Calculated properties

| Formula | Space group | Functional | Remark | Pugh ratio (K/G) | Longitudinal wave velocity [km s⁻¹] | Transverse elastic wave velocity v_t [km s⁻¹] | Debye sound velocity v_D [km s⁻¹] | Debye characteristic temperature [K] | Minimum phonon thermal conductivity [W/(m K)] | observed |
|---|---|---|---|---|---|---|---|---|---|---|
| CoO (cobalt(II) oxide) | R3̄m, #166 | r2SCAN+U | - | 2.43 | 6.83 | 3.52 | 3.94 | 550 | 1.7 | CoO (Fm-3m): transverse speed of sound 3.32 km/s (293 K), Debye temperature 517 K (298 K, from elastic constants); CoO (rock salt, Fm-3m): longitudinal speed of sound 6.612 km/s (single crystal, 300 K, Hill average from single-crystal constants, resonance) |
| Ca₃Ag₈In | R3m, #160 | r2SCAN | metallic, and in good metals electrons carry most of the heat | 2.87 | 3.67 | 1.79 | 2.01 | 216 | 0.53 | - |
| Ca₅Pt₄ | C2/m, #12 | r2SCAN | metallic, and in good metals electrons carry most of the heat | 2.76 | 3.50 | 1.73 | 1.94 | 201 | 0.47 | - |
| Ti₄C₂S | Cmcm, #63 | r2SCAN | metallic, and in good metals electrons carry most of the heat | 1.80 | 8.28 | 4.68 | 5.21 | 671 | 1.8 | - |